r2SCAN+rVV10 predicts that LiHf2S4 [Fd-3m] has a density of 5.72 g/cm^3, a signed distance to the hull of all other phases (positive above) of 9 meV/atom, an energy of cohesion of 5.67 eV/atom and a DOS at EF of 0.48 per eV per atom.
DFT-r2SCAN gives Ba2CaMoO6 [Fm-3m] a density of 5.70 g/cm^3, a signed distance to the hull of all other phases (positive above) of -46 meV/atom and an energy of cohesion of 5.83 eV/atom.
r2SCAN+rVV10 predicts that glassy Al-Hf-O (cation ratio Al:Hf = 51:49) (remark: a learned potential made the glass) has a density of 6.792 g/cm^3, a tensile modulus of 157.935 GPa, an average cation CN of 5.519, a mean bond length of 1.979 Å and a ΔEf of -3.484 eV/atom.
DFT-r2SCAN predicts that PbGe2O6 [P321] has a density of 7.77 g/cm^3, a signed distance to the hull of all other phases (positive above) of 27 meV/atom and an energy of cohesion of 4.59 eV/atom.
r2SCAN+rVV10 gives glassy Al-B-Ca-O (cation ratio Al:B:Ca = 56:29:15) (remark: a learned potential made the glass) a density of 2.760 g/cm^3, a tensile modulus of 89.454 GPa, an average cation CN of 4.360, a mean bond length of 1.848 Å and a ΔEf of -3.057 eV/atom.
r2SCAN+rVV10 predicts that glassy germanium-tellurium-selenium (23 at.% Ge, 9 at.% Te and 68 at.% Se) (remark: a learned potential made the glass) has a density of 4.321 g/cm^3, a tensile modulus of 13.991 GPa, an average CN of 2.460, a mean bond length of 2.406 Å and a ΔEf of -0.121 eV/atom.
DFT-PBEsol predicts that Cd7S5SeTe [R3m] has a density of 6.512 g/cm^3, a mean nearest-neighbour distance of 2.726 Å, a lattice parameter along the a axis of 3.885 Å, a lattice constant c of 67.51 Å and a Cd-site bond distance averaged over the first neighbor shell of 2.741 Å.
DFT-PBEsol gives VFeO3 [R3] a density of 5.418 g/cm^3, a mean nearest-neighbour distance of 1.905 Å, a lattice parameter along the a axis of 4.892 Å and an average V-site bond length (6 nearest neighbors) of 1.955 Å.
DFT-r2SCAN predicts that AuGaZrO4 [P-1] has a density of 7.78 g/cm^3, a signed distance to the hull of all other phases (positive above) of 95 meV/atom and an energy of cohesion of 5.60 eV/atom.
r2SCAN+rVV10 gives ScMn3P3 [P2_1/m] a density of 4.49 g/cm^3, a signed distance to the hull of all other phases (positive above) of 111 meV/atom, an energy of cohesion of 4.40 eV/atom and a DOS at EF of 0.18 per eV per atom.
r2SCAN+rVV10 predicts that CuSbSe3 [Cmc2_1] (remark: elastically unstable) has a density of 5.84 g/cm^3.
DFT-r2SCAN predicts that Ag3Sc(PO4)2 [C2/m] has a density of 5.24 g/cm^3.
DFT-r2SCAN gives SrGd2O4 [Pnma] a density of 7.31 g/cm^3, a signed distance to the hull of all other phases (positive above) of -1 meV/atom and an energy of cohesion of 6.54 eV/atom.
r2SCAN+U+rVV10 gives Cu5GaRuV6O23 [P21] a density of 4.79 g/cm^3.
r2SCAN+rVV10 gives RbScTeS [R-3m] a density of 4.22 g/cm^3, a signed distance to the hull of all other phases (positive above) of 53 meV/atom and an energy of cohesion of 4.34 eV/atom.
r2SCAN+U predicts that FeTiO3 [Cc] has a density of 4.79 g/cm^3 and a signed distance to the hull of all other phases (positive above) of 25 meV/atom. When FeTiO3 (ilmenite, R-3) is measured, the density is 4.7 g/cm³ (specific gravity).
DFT-r2SCAN gives URhGe [Pnma] a density of 12.03 g/cm^3, a signed distance to the hull of all other phases (positive above) of -64 meV/atom, an energy of cohesion of 5.67 eV/atom and a DOS at EF of 0.73 per eV per atom.
r2SCAN+U gives TlCo3O6 [C2/m] a density of 7.16 g/cm^3 and a signed distance to the hull of all other phases (positive above) of 44 meV/atom.
DFT-r2SCAN predicts that Th2Ta3Si4 [P2_1/c] has a density of 10.90 g/cm^3, a signed distance to the hull of all other phases (positive above) of 7 meV/atom, an energy of cohesion of 6.73 eV/atom and a DOS at EF of 0.45 per eV per atom.
DFT-r2SCAN gives Al2AsP [Pmc21] a density of 3.07 g/cm^3, a signed distance to the hull of all other phases (positive above) of 9 meV/atom and an energy of cohesion of 4.04 eV/atom.
r2SCAN+U gives Rb3Mo10O30 [C2/m] a density of 4.43 g/cm^3.
DFT-r2SCAN gives Sr2Pt4CuSb3 [P-4m2] a density of 10.4 g/cm^3.
DFT-r2SCAN gives PbGe15O32 [Cmmm] a density of 6.53 g/cm^3, a signed distance to the hull of all other phases (positive above) of 34 meV/atom and an energy of cohesion of 4.90 eV/atom.
r2SCAN+rVV10 predicts that Sc2Ge2Se5 [P-3m1] has a density of 4.98 g/cm^3, a signed distance to the hull of all other phases (positive above) of 96 meV/atom and an energy of cohesion of 4.45 eV/atom.